DFT-PBEsol predicts that TiAg2 (space group P6/mmm, No. 191) has a density of states within about 0.4 eV of the Fermi level of 0.798 states/eV per atom and a highest zone-centre vibration of the computed cell of 210.9 cm⁻¹.
HSE06 + spin-orbit coupling predicts that holes in K3SbSe4 (space group R3c) has a highest power factor over relaxation time (300 K) of 8.6 ×10¹⁰ W/(m K² s), a highest power factor over relaxation time (600 K) of 19 ×10¹⁰ W/(m K² s) and a highest power factor over relaxation time (900 K) of 24 ×10¹⁰ W/(m K² s).
DFT-r2SCAN predicts that Hf2ZrNbN (space group P4/mmm, No. 123) has a states at the Fermi level per eV per atom of its element (Hf 5d) of 0.44, a states at the Fermi level per eV per atom of its element (Zr 4d) of 0.47, a states at the Fermi level per eV per atom of its element (Nb 4d) of 0.85 and a states at the Fermi level per eV per atom of its element (N 2p) of 0.026.
DFT-r2SCAN predicts that Sc6Sn2As (space group P-62m, No. 189) has an electrons per atom (filled shells, As 4s) of 1.6, a band centre from the Fermi level (filled shells, As 4s) of -11.86 eV, an electrons per atom (filled shells, As 4p) of 4.1 and a band centre from the Fermi level (filled shells, As 4p) of -3.91 eV.
DFT-HSE06 gives the Sb(Si)-Sb(Si) associate in elemental silicon (Si) a binding energy (positive if they attract) (Sb_Si(+1) + Sb_Si(+1) → Sb_Si–Sb_Si(+2)) of -0.56 eV, a binding energy (positive if they attract) (Sb_Si(+1) + Sb_Si(+1) + e⁻ → Sb_Si–Sb_Si(+1)) of -0.30 eV and a binding energy (positive if they attract) (Sb_Si(+1) + Sb_Si(+1) + 2 e⁻ → Sb_Si–Sb_Si(0)) of -0.24 eV.
r2SCAN + spin-orbit coupling predicts that holes in beta-B2O3 (space group Cmc21) has a Seebeck coefficient at 600 K (doping 1e+18 per cm³) of 833 μV/K, a Seebeck coefficient at 600 K (doping 1e+19 per cm³) of 635 μV/K, a Seebeck coefficient at 600 K (doping 1e+20 per cm³) of 437 μV/K and a Seebeck coefficient at 600 K (doping 1e+21 per cm³) of 242 μV/K.
DFT-r2SCAN predicts that CuGaGeS4 (space group I-4) has a bulk over shear modulus of 1.56, a longitudinal sound speed of 4.97 km/s, a transverse sound speed of 2.92 km/s, a mean sound speed of 3.24 km/s, a Debye temperature of 354 K and a minimum lattice thermal conductivity of 0.81 W/(m K).
vdW-DF-cx gives ZnHfPtPd (space group F-43m, No. 216) (remark: doubtful: it includes the strain energy of another functional's geometry) a formation energy of -0.8 eV per atom.
DFT-HSE06 predicts that Au2MnZrSe4 (space group Fmm2) has a highest zone-centre vibration of the computed cell of 258.7 cm⁻¹ and a largest spin moment on one atom of 4.545 μB.
DFT-r2SCAN gives SrMg2Sn2 (space group P4/nmm, No. 129) a theoretical band gap of 0.0 eV.
DFT-r2SCAN gives SrSn2F6 (space group C2/c) an energy above hull of 18 meV/atom, a cohesive energy of 4.52 eV/atom, a density of 4.85 g/cm³ and a formation energy with spin-orbit coupling of -3.008 eV/atom.
DFT-r2SCAN predicts that Ac2MgGeO6 (space group P4/mmm, No. 123) has an energy above hull of 32 meV/atom, a cohesive energy of 6.06 eV/atom, a density of 8.75 g/cm³ and a formation energy with spin-orbit coupling of -3.082 eV/atom.
r2SCAN+U gives MnIrO4 (space group I4_1md, No. 109) an interband ε2 (0.5 eV) of 25, an interband ε2 (0.75 eV) of 21, an interband ε2 (1 eV) of 12, an interband ε2 (1.25 eV) of 10, an interband ε2 (1.5 eV) of 7.6 and an interband ε2 (2 eV) of 4.5.
r2SCAN+U predicts that Mn3CrO8 (space group P6_3mc, No. 186) has a volume of 10 Å³ per atom.
DFT-r2SCAN gives 4H-germanium (space group P6_3/mmc, No. 194) a highest mode slope of 4.3 cm-1/GPa, a highest mode Gruneisen parameter of 1.04, a least Gruneisen parameter of modes from 50 cm-1 of -1.1 and a bulk modulus of 72 GPa. Measurements on Ge (4-coordinated, Fd-3m) find a bulk modulus of 75 GPa.
r2SCAN + spin-orbit coupling gives hole carriers in rhombohedral alite (C3S) a Seebeck coefficient at 600 K (doping 1e+18 per cm³) of 737 μV/K, a Seebeck coefficient at 600 K (doping 1e+19 per cm³) of 538 μV/K, a Seebeck coefficient at 600 K (doping 1e+20 per cm³) of 339 μV/K and a Seebeck coefficient at 600 K (doping 1e+21 per cm³) of 132 μV/K.